DFT results

Formula & Space group & Method & Result \\
\hline
Fe₅Pd & #123 & r2SCAN & volume of the unit cell (24 atoms) 297.1 Å³; volume per atom 12.38 Å³ \\
BaSnCl4 & P4/mmm & GAM & volume of the unit cell (6 atoms) 189.9 Å³; volume per atom 31.65 Å³ \\
L12-ordered Mn₃Ir & - & HSE06 & volume of the unit cell 59.80 Å³; number of atoms in the cell 4 \\
LaCdAsO & #129 & r2SCAN & volume of the unit cell (8 atoms) 166.2 Å³ \\
LiAg₅Sb₂O₈ & #81 & PBEsol & volume of the unit cell 230.8 Å³; number of atoms in the cell 16 \\
VBr2 & P-3m1 & r2SCAN+rVV10 & volume of the unit cell (3 atoms) 75.36 Å³; volume per atom 25.12 Å³ \\
Ag₂Cu₇ & #139 & MACE-MPA-0 (machine-learned potential) & volume of the unit cell 241.3 Å³; number of formula units Z 2 \\
Hg2ZnSTe2 & Cm & Stillinger-Weber (force field) & volume of the unit cell (Z = 2) 344.4 Å³ \\
Ta₄WC₅ & #139 & MACE-MPA-0 (machine-learned potential) & volume of the unit cell (Z = 2) 220.7 Å³; volume per atom 11.04 Å³ \\
TiGeO3 & R-3 & r2SCAN+U+rVV10 & volume of the unit cell (hexagonal axes, 30 atoms) 414.9 Å³ \\
BaSnSiS₄ & #11 & r2SCAN+rVV10 & volume of the unit cell (Z = 2) 349.7 Å³ \\
NaAsSe₂ & #160 & PBEsol & volume of the unit cell (hexagonal axes, 12 atoms) 275.1 Å³ \\
Cs₂Zn₃N₂Se & #191 & MACE-MPA-0 (machine-learned potential) & volume of the unit cell (8 atoms) 239.0 Å³ \\
ZrSiC2 & P3m1 & PBEsol & volume of the unit cell 157.4 Å³; number of formula units Z 3; volume per atom 13.12 Å³ \\
CdZn₄S₄Te & #160 & PET-OMat-S (machine-learned potential) & volume of the unit cell (hexagonal axes) 685.6 Å³; number of atoms in the cell 30 \\
Ca₂Cd₂SbAsI₂ & #42 & PBE+D3(BJ) & volume of the unit cell 1277 Å³; number of atoms in the cell 32; volume per atom 39.91 Å³ \\
Cd2Hg2STe3 & R3m & r2SCAN & volume of the unit cell (hexagonal axes) 791.5 Å³; number of formula units Z 3 \\
CaAuBi & #194 & r2SCAN & volume of the unit cell (6 atoms) 164.1 Å³ \\
Rh₂GeO₅ & #2 & HSE06 & volume of the unit cell 352.3 Å³; number of formula units Z 4; volume per atom 11.01 Å³ \\
SiO₂ (silicon(IV) oxide) & #164 & r2SCAN+D3(BJ) & volume of the unit cell (3 atoms) 28.03 Å³ \\
Fe₃Sb₂S₄ & #14 & PBE & volume of the unit cell 289.8 Å³; number of atoms in the cell 18 \\
LaPd6Si3 & P63mc & r2SCAN & volume of the unit cell 349.4 Å³; number of atoms in the cell 20 \\
Ba3CaS4 & P4/mmm & HSE06 & volume of the unit cell 245.8 Å³; number of atoms in the cell 8 \\
Zn₄SeTe₃ & #121 & r2SCAN & volume of the unit cell 431.9 Å³; number of atoms in the cell 16 \\
K₄HClBr₂ & #10 & PBEsol & volume of the unit cell 249.0 Å³; number of atoms in the cell 8 \\
MgInGaTe4 & R3m & r2SCAN & volume of the unit cell (hexagonal axes, Z = 3) 701.0 Å³ \\
BiAuTe3 & R3m & r2SCAN+D4 & volume of the unit cell (hexagonal axes, 15 atoms) 433.6 Å³ \\
BeAu₂ & #139 & LDA & volume of the unit cell (Z = 2) 83.08 Å³; volume per atom 13.85 Å³ \\
KVO3 & Pbcm & r2SCAN & volume of the unit cell (Z = 4) 313.0 Å³; volume per atom 15.65 Å³ \\
Mg₂₆O₂₅ & #47 & PBEsol & volume of the unit cell (Z = 1) 569.7 Å³ \\
La₂IrIn₈ & #123 & r2SCAN & volume of the unit cell 278.3 Å³; number of atoms in the cell 11 \\
ScCu₂Si₂ & #139 & SevenNet-0 (machine-learned potential) & volume of the unit cell 147.2 Å³; number of formula units Z 2 \\